DFT results

* Na2ZnSiTe4 (I-4), at 2 GPa: PBEsol calculated smallest direct gap 1.542 eV
* KBiTe2 (R-3m), (11-20)-oriented surface, 4.5 Å film: HSE06 calculated smallest direct gap 2.408 eV
* In2GaAlSe4 (C2), +4.5% biaxial strain in the (001) plane, other dimensions held: HISS calculated smallest direct gap 2.704 eV
* ZnTeO4 (P2/c), +3.6% biaxial strain in the (010) plane, other dimensions held: HSE06 calculated smallest direct gap 2.611 eV, energy difference ΔE with respect to the unstrained lattice 30.18 meV per atom, average in-plane stress (σxx + σyy)/2 (tensile > 0) 10.91 GPa
* carbon dioxide-III: M11 calculated smallest direct gap 14.12 eV
* Ba2Ag2SeTeF2 (P4mm): LDA calculated smallest direct gap 1.071 eV
* BaMg2SeS2 (Immm), +3% uniaxial strain along [001], other dimensions held: HSE06 calculated smallest direct gap 2.753 eV
* zinc(II) selenide (Pmmn), (010)-oriented surface, 12.3 Å film: HSE06 calculated smallest direct gap 2.630 eV [measured: bulk ZnSe (zincblende, F-43m): band gap = 2.82 eV (0 K)]
* 3R-copper(I) aluminate, -2% uniaxial strain along [0001]: HSE06 calculated smallest direct gap 4.019 eV
* Mg2Cu3SbO6 (R-3c), -2.4% biaxial strain in the (10-10) plane: N12-SX calculated smallest direct gap 2.719 eV
* RbLiWO4 (I-4), (100)-oriented surface, 14.4 Å film: r2SCAN calculated smallest direct gap 5.004 eV
* C6H14N8NiO2 (P21/c): r²SCANh calculated smallest direct gap 2.553 eV
* ordered Mg0.75Zn0.25O (P4/nmm): DD-RSH-CAM calculated smallest direct gap 6.928 eV
* beta-digallium triselenide, -1% uniaxial strain along [001]: HSEsol calculated smallest direct gap 2.001 eV [measured: unstrained Ga2Se3 (β, Cc): band gap = 1.98 eV (300 K, electrical)]
* Mg2SeTe (R-3m): PBEsol calculated smallest direct gap 1.301 eV
* CsO4Br (F-43m), on the lattice of CsO4Cl: RS-DDH calculated smallest direct gap 7.994 eV